Within HSE06, anatase hafnium oxide is found to have a unit cell volume (12 atoms) of 168.5 Å³. α-gallium oxide (R-3c, #167) was studied in PET-OMAD-S (machine-learned potential), where its unit cell volume (hexagonal axes) equals 291.7 Å³, its number of formula units Z equals 6 and its volume per atom equals 9.725 Å³. Within rVV10, C8H16N2O8S2 (P-1) (remark: doubtful: the cell isn't fully relaxed) is found to have a unit cell volume (36 atoms) of 324.9 Å³ and a volume per atom of 9.026 Å³. NaFeO3 (R-3c) was studied in HSE06 (remark: not the ground state), where its unit cell volume (hexagonal axes, 30 atoms) equals 283.5 Å³. Within r2SCAN+rVV10, Fr2NaAcBr6 (Fm-3m) is found to have a unit cell volume of 1585 Å³ and a number of formula units Z of 4. Ca2Ga2O5 (calcium gallium oxide) (Ima2, #46) was studied in r²SCAN, where its unit cell volume equals 434.5 Å³ and its number of formula units Z equals 4. B-V2O5 (C2/c) was studied in HSE06, where its unit cell volume equals 286.2 Å³, its number of atoms in the cell equals 28 and its volume per atom equals 10.22 Å³. Within BEEF-vdW, Ag3Al5 intermetallic (P-6m2, #187) is found to have a unit cell volume (Z = 1) of 136.8 Å³. Within HSE06, KBe4As3 (potassium beryllium arsenide) (P4/mmm, #123) is found to have a unit cell volume (8 atoms) of 138.9 Å³. RbKAuAs (rubidium potassium gold arsenide) (P21/m, #11) was studied in r2SCAN+D3(BJ), where its unit cell volume equals 241.6 Å³ and its number of atoms in the cell equals 8. Within r²SCAN, CoZnGe (cobalt zinc germanide) (P4/nmm, #129) is found to have a unit cell volume (6 atoms) of 82.20 Å³. PdNi3Ge4 (palladium nickel germanide) (Pm, #6) was studied in SevenNet-0 (machine-learned potential), where its unit cell volume (Z = 1) equals 115.1 Å³. Ni4BeB (nickel beryllium boride) (P4/mcc, #124) was studied in r²SCAN, where its unit cell volume equals 106.9 Å³ and its number of atoms in the cell equals 12. LiMnO2 (Pmmn) was studied in PET-OMat-S+D3(BJ) (machine-learned potential), where its unit cell volume equals 74.83 Å³ and its number of formula units Z equals 2. Within PET-OMat-S (machine-learned potential), Ta2Mn intermetallic (I4/mmm, #139) is found to have a unit cell volume of 94.46 Å³, a number of formula units Z of 2 and a volume per atom of 15.74 Å³. Within r²SCAN, LiTcO4 (lithium pertechnetate) (P-1, #2) is found to have a unit cell volume (Z = 6) of 509.8 Å³.